Simulation summary

With DFT (PBEsol), we obtain for PtRhTi [P6$_3$/mmc, no. 194] a unit-cell volume of 86.97 Å³, a number of atoms in the cell of 6 and a volume per atom of 14.49 Å³. With DFT (r2SCAN), we obtain for ZnAgCuSiS$_4$ [Pc, no. 7] a unit-cell volume (Z = 2) of 308.2 Å³. Calculations on GaCu$_4$Y [Cmmm, no. 65] with DFT (r2SCAN) yield a unit-cell volume of 180.2 Å³ and a number of atoms in the cell of 12. Calculations on C$_{15}$H$_{20}$Cl$_2$SiZr [P-1, no. 2] with r2SCAN+rVV10 yield a unit-cell volume (Z = 2) of 811.2 Å³. With hybrid DFT (HSE06), we obtain for K$_2$TeBr$_4$I$_2$ [C2/m, no. 12] a unit-cell volume of 710.3 Å³ and a number of formula units Z of 2. Calculations on Tl$_2$TeI$_6$ [P2$_1$/c, no. 14] with DFT (PBEsol) yield a unit-cell volume of 701.3 Å³, a number of atoms in the cell of 18 and a volume per atom of 38.96 Å³. With DFT (PBEsol), we obtain for Al$_2$CaSr [Amm2, no. 38] a unit-cell volume of 228.7 Å³ and a number of formula units Z of 2. With BLYP, we obtain for BaCa2MgSi2O8 [P-3] a unit-cell volume of 184.0 Å³ and a number of atoms in the cell of 14. Calculations on In$_3$As$_5$F$_{12}$ [P6$_3$mc, no. 186] with r2SCAN+rVV10 yield a unit-cell volume of 718.8 Å³ and a number of atoms in the cell of 40. With DFT (PBEsol), we obtain for Ti$_3$O$_4$ [Fmmm, no. 69] a unit-cell volume (28 atoms) of 273.0 Å³ and a volume per atom of 9.748 Å³. Calculations on HgZn2S3 [P3m1] with PET-OMAD-S (machine-learned potential) yield a unit-cell volume of 126.6 Å³ and a number of formula units Z of 1. With DFT (r2SCAN), we obtain for Mg2CdO3 [Cc] a unit-cell volume (Z = 4) of 315.3 Å³ and a volume per atom of 13.14 Å³. Calculations on diphosphorus trisulfide [P2$_1$/c, no. 14] with r2SCAN+rVV10 yield a unit-cell volume of 452.6 Å³ and a number of atoms in the cell of 20. Calculations on Be$_2$Tl$_3$Br$_{11}$ [C2, no. 5] with r2SCAN+rVV10 yield a unit-cell volume (32 atoms) of 976.0 Å³. With r2SCAN+rVV10, we obtain for C$_8$H$_8$AgF$_3$N$_4$O$_3$S [P-1, no. 2] a unit-cell volume of 569.5 Å³, a number of atoms in the cell of 56 and a volume per atom of 10.17 Å³. With DFT (r2SCAN), we obtain for YRu2GeSi [I4mm] a unit-cell volume of 170.7 Å³ and a number of atoms in the cell of 10. With GFN1-xTB (tight binding), we obtain for silicon carbide [P4$_1$22, no. 91] a unit-cell volume of 92.57 Å³ and a number of atoms in the cell of 8. With HSE06+D3(BJ), we obtain for BiSb3S2Te4 [R3m] a unit-cell volume (hexagonal axes) of 840.4 Å³ and a number of atoms in the cell of 30. Calculations on zincblende aluminum nitride with DFT (PBE) yield a unit-cell volume of 85.25 Å³ and a number of atoms in the cell of 8. With PET-MAD-S 1.6 (machine-learned potential), we obtain for In$_6$PBi$_2$Sb$_3$ [Cm, no. 8] a unit-cell volume of 823.2 Å³ and a number of formula units Z of 2. Calculations on Pb2MnWO6 [R-3m] with PBE+U yield a unit-cell volume (hexagonal axes, Z = 3) of 420.3 Å³. With SevenNet-0 (machine-learned potential), we obtain for VGa3 [I4/mmm] a unit-cell volume of 119.4 Å³ and a number of formula units Z of 2. With DFT (r2SCAN), we obtain for Ti2FeRh5B2 [P4/mbm] a unit-cell volume of 250.8 Å³, a number of atoms in the cell of 20 and a volume per atom of 12.54 Å³. Calculations on Mo$_{13}$Nb$_3$ [Pm-3m, no. 221] with r2SCAN+D3(BJ)-ATM yield a unit-cell volume of 254.1 Å³ and a number of atoms in the cell of 16. Calculations on Hf$_2$Sc$_2$N$_3$ [C2/m, no. 12] with DFT (r2SCAN) yield a unit-cell volume (14 atoms) of 185.1 Å³. With MS1, we obtain for SnAu$_3$NaTe$_4$ [P-43m, no. 215] a unit-cell volume (Z = 1) of 282.3 Å³. With optB88-vdW, we obtain for Mo$_4$TiTa [P-3m1, no. 164] a unit-cell volume (6 atoms) of 96.46 Å³. With r2SCAN+rVV10, we obtain for BeCsBN$_2$ [Cc, no. 9] a unit-cell volume (40 atoms) of 569.2 Å³. Calculations on Sc3Al3PNO6 [Cm] with DFT (PBEsol) yield a unit-cell volume (Z = 2) of 330.4 Å³. With r2SCAN+U, we obtain for Ca4CoO5 [R-3m] a unit-cell volume (hexagonal axes, Z = 6) of 771.0 Å³ and a volume per atom of 12.85 Å³. With SevenNet-l3i5 (machine-learned potential), we obtain for ordered Ba$_{0.5}$Ca$_{0.5}$SnO$_3$ [Amm2, no. 38] a unit-cell volume (20 atoms) of 283.6 Å³ and a volume per atom of 14.18 Å³. With DFT (r2SCAN), we obtain for Sn$_3$Ir$_4$Sr$_2$Ge [P-4m2, no. 115] a unit-cell volume of 214.9 Å³ and a number of formula units Z of 1.